Calculated properties

Within r2SCAN meta-GGA, the (010) surface of SnBrF [#33] is found to have a surface ionisation energy of 6.59 eV. C8H9NO3 [#4] was studied in r2SCAN+rVV10 shifted to the HSE06 gap, where its n∞ equals 1.77, its high-frequency relative permittivity equals 3.13, its refractive index at 589 nm equals 1.84, its Δn (long-wavelength limit) equals 0.451, its 589 nm birefringence equals 0.565 and its νd equals 12. Migration of the Zn interstitial in tetragonal ZrO2 [#137] (charge state 0) was studied in r2SCAN meta-GGA (remark: The r2SCAN search in the smaller supercell gave a path whose top lies 0.3 eV above this path's highest saddle in that same cell; With this defect the whole of the smaller supercell can distort from the tetragonal structure, and fall in r2SCAN by 1.5 eV), where its migration barrier in the (0 0 1) plane equals 1.46 eV and its upper-bound migration barrier for 3D percolation equals 1.73 eV. NaLiGe2Br6 [C2/c] was studied in r2SCAN+rVV10, where its effective mass of holes at 3° to the bc-plane normal equals 2.0 mₑ, its hole effective mass along b equals 2.5 mₑ and its hole mass 3° off the c-axis equals 4.9 mₑ. NiPt8Cu2 [#12] was studied in r2SCAN meta-GGA, where its d ln μ/d ln V of the magnetic moment μ equals 2.22 and its bulk modulus of elasticity equals 236 GPa. Within r2SCAN+rVV10, C20H18CoN6O10 [#2] is found to have an avg. spin mag. moment per Co (own + induced) of 3 μ_B. BaZrAs2O8 [P-3m1] was studied in PBEsol0, where its lowest optical-branch frequency at the BZ center (negative for an imaginary mode) equals -43.15 cm⁻¹. Within r2SCAN meta-GGA, LiMgGeSi2N5 [#4] is found to have a low-frequency dielectric constant of 8.6.